DFT results

GGA-PBEsol run on Si2CGe(11-20) surface (space group R3m), film 6.7 angstroms in thickness finished: surface energy σ = 0.74 J/m²
r2SCAN+rVV10 run on BaGa2SiTe6 (space group I222), (100) surface finished: surface energy σ = 0.32 J/m²
GGA-PBEsol run on W3GeSi5(100) surface (space group Fmm2), film 9.1 angstroms in thickness finished: surface energy σ = 2.41 J/m²
GGA-PBE run on Pt6Ni2Nb(0001) surface (space group P-31m), spin polarisation off finished: surface energy σ = 1.01 J/m²
GGA-PBEsol run on Ru3Mo(0001) surface (space group P6_3/mmc), film 10.7 angstroms in thickness (remark: doubtful: it includes the strain energy of another functional's geometry) finished: surface energy σ = 2.77 J/m²
r2SCAN+rVV10 run on AlCaGeH(10-17) surface (space group R-3m) finished: surface energy σ = 0.77 J/m²
SevenNet-0 (machine-learned potential) run on SnGe (space group Fmmm), (100) surface, 5.5 Å film finished: surface energy σ = 0.27 J/m²
LAK run on trigonal tellurium(10-11) surface (space group P3_221), film 8.4 angstroms in thickness finished: surface energy σ = 0.37 J/m²
PET-MAD-S 1.6 (machine-learned potential) run on LaSeBr (space group Pnma), (010) surface, 4.5 Å film finished: surface energy σ = 0.19 J/m²
GGA-PBE run on RuLa2(211) surface (space group I4/mcm) (remark: perhaps lowered by a distortion) finished: surface energy σ = 0.42 J/m²
DFT-LDA run on gallium antimonide(110) surface, film 4.4 angstroms in thickness (remark: doubtful: it includes the strain energy of another functional's geometry) finished: surface energy σ = 0.54 J/m²
SCAN run on ReSTe(001) surface (space group F-43m), film 10.2 angstroms in thickness (remark: doubtful: it includes the strain energy of another functional's geometry) finished: surface energy σ = 0.61 J/m²
r2SCAN meta-GGA run on Pt2Er3(3-1-21) surface (space group R-3) finished: surface energy σ = 1.15 J/m²
GGA-PBEsol run on β-zirconium monosilicide(010) surface, film 19.8 angstroms in thickness finished: surface energy σ = 2.25 J/m²
r2SCAN meta-GGA run on C15 Ru2La(111) surface, different surface termination finished: surface energy σ = 1.40 J/m²
RPBE run on NiTiZrSi3(010) surface (space group Amm2), film 3.7 angstroms in thickness (remark: doubtful: it includes the strain energy of another functional's geometry) finished: surface energy σ = 1.52 J/m²
r2SCAN meta-GGA run on Ru2CeB2C(110) surface (space group I4/mmm) finished: surface energy σ = 1.72 J/m²
r2SCAN meta-GGA run on Cu4KSb2(0001) surface (space group R-3m) finished: surface energy σ = 0.41 J/m²
r2SCAN meta-GGA run on Ba2PdAu (space group P21/m), (001) surface finished: surface energy σ = 0.34 J/m²
DFT-LDA run on zinc-blende tantalum carbide(110) surface, film 5.0 angstroms in thickness finished: surface energy σ = 2.52 J/m²; vs experiment: TaC (phase not stated): mean surface energy 1.29 J/m² (1373 K)
GGA-PBEsol run on NbMoAs2 (space group P-6m2), (11-20) surface, 4.8 Å film finished: surface energy σ = 1.21 J/m²
PET-OMAD-S (machine-learned potential) run on scheelite-type sodium perrhenate(001) surface, film 11.5 angstroms in thickness finished: surface energy σ = 0.19 J/m²
r2SCAN meta-GGA run on TaIrBa2O6(111) surface (space group Fm-3m) finished: surface energy σ = 1.48 J/m²
r2SCAN+rVV10 run on GaMgLa(20-21) surface (space group P-62m) finished: surface energy σ = 1.18 J/m²
r2SCAN meta-GGA run on Al2Ca3Si6(01-13) surface (space group P-3m1) finished: surface energy σ = 0.63 J/m²
GGA-PBEsol run on TiHfSi2(010) surface (space group Pmc2_1), film 10.2 angstroms in thickness finished: surface energy σ = 2.60 J/m²
r2SCAN meta-GGA run on CdLi2Ge(331) surface (space group F-43m) finished: surface energy σ = 0.69 J/m²
PET-OMAD-S (machine-learned potential) run on NbHf2N3(001) surface (space group Cmcm), film 8.9 angstroms in thickness finished: surface energy σ = 1.26 J/m²
GGA-PBE run on Ru2GeSi(100) surface (space group P2_1), film 4.8 angstroms in thickness finished: surface energy σ = 1.66 J/m²
GGA-PBE run on tetragonal rutile tin dioxide(100) surface, film 12.1 angstroms in thickness finished: surface energy σ = 1.06 J/m²
r2SCAN meta-GGA run on CdPbSSe(11-20) surface (space group R3m), film 10.6 angstroms in thickness (remark: doubtful: it includes the strain energy of another functional's geometry) finished: surface energy σ = 0.32 J/m²
r2SCAN+rVV10 run on BaSrPdBi (space group F-43m), (111) surface finished: surface energy σ = 0.46 J/m²